Calculated properties

r2SCAN+rVV10 gives Zr2Sb2S7 in Imm2 a valence-band separation E_v1 − E_v2 of 0.06 eV.

DFT (r2SCAN) predicts that NiPtZnAl in P4mm has a calculated E_g of 0.00 eV.

r2SCAN+rVV10 gives triclinic C12H32Br2NiO4S6 in P-1 an avg. Bader vol. (Ni) of 10.2 Å^3, an avg. Bader vol. (H) of 4.8 Å^3, an avg. Bader vol. (C) of 8.9 Å^3, an avg. Bader vol. (O) of 20.0 Å^3, an avg. Bader vol. (S) of 20.7 Å^3 and an avg. Bader vol. (Br) of 39.0 Å^3.

DFT (r2SCAN) gives orthorhombic Y6PtAg5 in Cmmm a D(E_F) with spin-orbit interaction of 0.57 per eV per atom.